Na3AgGe (space group #63) was studied in r2SCAN, where its convex hull distance ΔE_hull equals 0.0 meV per atom, its crystal binding energy relative to isolated atoms equals 2.12 eV per atom, its total density of states (TDOS) at EF equals 0.12 per eV per atom, its Sommerfeld parameter γ from the bare DOS at EF equals 1.40 mJ/(mol K²) and its density ρ equals 3.56 g/cc.

Within r2SCAN, YAu11In (space group C2/m) is found to have a convex hull distance ΔE_hull of 78 meV per atom, a crystal binding energy relative to isolated atoms of 3.60 eV per atom, a total density of states (TDOS) at EF of 0.32 per eV per atom, a Sommerfeld parameter γ from the bare DOS at EF of 9.8 mJ/(mol K²), a density ρ of 15.64 g/cc and a formation energy per atom including spin-orbit coupling of -0.210 eV per atom.

La5Ni2Cu5 (space group C2/m) was studied in r2SCAN, where its convex hull distance ΔE_hull equals 46 meV per atom, its crystal binding energy relative to isolated atoms equals 4.20 eV per atom, its total density of states (TDOS) at EF equals 0.76 per eV per atom, its Sommerfeld parameter γ from the bare DOS at EF equals 21.5 mJ/(mol K²) and its density ρ equals 7.00 g/cc.

Within r2SCAN, La3Co2Sn3 (space group #12) is found to have a convex hull distance ΔE_hull of 160 meV per atom, a crystal binding energy relative to isolated atoms of 4.41 eV per atom, a total density of states (TDOS) at EF of 0.49 per eV per atom, a Sommerfeld parameter γ from the bare DOS at EF of 9.20 mJ/(mol K²), a density ρ of 7.45 g/cc and a formation energy per atom including spin-orbit coupling of -0.532 eV per atom.